Calculated properties

Crystal & Space group & System & Theory & Remark & Result \\
\hline
vacancy-ordered double perovskite Cl6K2Pd & Fm-3m & - & DFT-r2SCAN & - & bandgap pressure coefficient α_P -103 meV/GPa; calculated volumetric deformation potential of the energy gap 1.83 eV; calculated volume deformation potential of the minimum direct band gap 1.77 eV; bulk modulus under hydrostatic loading 17.7 GPa \\
magnesium mercury selenide MgHgSe2 & P-4m2 & - & r²SCAN+rVV10 & - & bulk elastic modulus 52 GPa \\
Mg2Ga2Se3Te2 & P-3m1 & - & rev-vdW-DF2 & - & heat of formation -0.79 eV atom⁻¹ \\
sodium manganese aluminum oxide NaMn3AlO8 & P21 & - & DFT-HSE06 & - & heat of formation -2.01 eV atom⁻¹ \\
V3Ir2Pt3 & Immm & - & DFT-r2SCAN & - & log-log slope of magnetic moment versus volume 6.34; bulk modulus under hydrostatic loading 245 GPa \\
BaGa2Ge2O8 & P21/c & N replacing O, site 4e at 0.01 0.08 0.3 & r²SCAN with HSE06 band edges & - & emission FWHM at 300 K for hole capture in charge state -1 0.67 eV \\
hexagonal perovskite H3MgRb & - & - & DFT-r2SCAN & - & elastic stiffness constant C11 70.2 GPa; elastic stiffness constant C12 16.1 GPa; elastic stiffness constant C13 8.0 GPa; elastic stiffness constant C33 83.4 GPa; elastic stiffness constant C44 24.5 GPa \\
Sc2Ru2Ga & Immm & - & DFT-r2SCAN & - & worst-axis resistivity scaling figure of merit ρ_0 × λ 18.1 ×10⁻¹⁶ Ω m² \\
La2Rh2Sn intermetallic & Immm & - & DFT-r2SCAN & - & La 5d projected DOS at the Fermi level (states/eV per La atom) 0.63; La 4f projected DOS at the Fermi level (states/eV per La atom) 0.10; Rh 4d projected DOS at the Fermi level (states/eV per Rh atom) 0.65; Sn 5s projected DOS at the Fermi level (states/eV per Sn atom) 0.050; Sn 5p projected DOS at the Fermi level (states/eV per Sn atom) 0.91 \\
CdTe–CdS1−xTex (x = 0.75) heterointerface on a (001) CdTe substrate & - & - & HSE06+SOC & - & conduction band offset (CdS0.25Te0.75 relative to CdTe) -0.265 eV; valence band offset (CdTe relative to CdS0.25Te0.75) 0.0585 eV; calculated band gap E_g of CdTe 1.27 eV; calculated band gap E_g of CdS0.25Te0.75 1.06 eV \\
ZrMnFe intermetallic & Cmcm & double counting: fixed, kelvin: 600 & PBEsol+DMFT at 600 K with a fixed double counting & - & magnetic-ion contribution to the states at the poorer edge of the DMFT gap (0 if there is no gap or a wide band sets it) 0.00 % \\
breyite (CaO3Si) & - & La replacing Ca, site 2i at 0.41 0.77 0.35, in the growth that favours it most & r²SCAN with HSE06 band edges & further charges may be stable & formation energy at the VBM for charge state +1 -3.98 eV; formation energy at the VBM for charge state -1 7.87 eV \\
Rh2CoSn & I4/mmm & (100) surface, 8.0 Å film & MS1 & - & net spin moment 0.59 μ_B/atom \\
Co3Pd intermetallic & I4/mmm & - & DFT-r2SCAN & - & worst-axis resistivity scaling figure of merit ρ_0 × λ 8.31 ×10⁻¹⁶ Ω m²; transport spin polarization P_t 54 % \\
Cs2S2SeSn2 & C2/m & - & r²SCAN+rVV10 & - & effective mass of electrons 1.50 m₀ \\
Na2Cr2SnSe6 & C2/m & - & DFT-r2SCAN & - & largest local spin moment inside an integration sphere 2.91 Bohr magnetons \\